Q: What does r2SCAN give for MgNiRhGe (space group F-43m)?
A: The unit cell volume (Z = 4) is 213.0 Å³ and the volume per atom is 13.31 Å³.

Q: What does EAM (force field) give for FeCoPtAu5 (space group Pmm2)?
A: The unit cell volume is 121.8 Å³ and the number of atoms in the cell is 8.